Computed values

With SCAN, we obtain for 1T-TiTe2 [P-3m1] a unit cell volume of 84.42 Å³ and a number of formula units Z of 1.